DFT results

* NiPt3 (P4/nmm): PET-OMat-S (machine-learned potential) volume of the conventional unit cell 115.5 Å³, number of atoms in the cell 8, volume per atom 14.44 Å³
* CsGaGe4Se10 (I-4): r²SCAN+rVV10 unit cell volume 1171 Å³, number of atoms in the cell 32, volume per atom 36.59 Å³
* Bi2CN2O2 (P-3m1): GGA-PBEsol unit cell volume (7 atoms) 108.3 Å³
* ZrCu2BeAl2 (Cmmm): r2SCAN meta-GGA volume of the conventional unit cell 167.9 Å³, number of formula units Z 2
* K2Al7 (P-3m1): r2SCAN meta-GGA unit-cell volume (9 atoms) 201.4 Å³, volume per atom 22.38 Å³
* Pt5Al3 (Cmmm): r2SCAN meta-GGA volume of the unit cell 232.9 Å³, number of atoms in the cell 16
* Sn2GeC2 (Imm2): DFT-LDA (remark: doubtful: the cells may differ in a second way, such as a distortion that only some of them made, so their differences needn't come from the stated change) unit-cell volume 353.8 Å³, number of atoms in the cell 20
* MgGaON (Pca21): r2SCAN meta-GGA conventional cell volume 187.5 Å³, number of formula units Z 4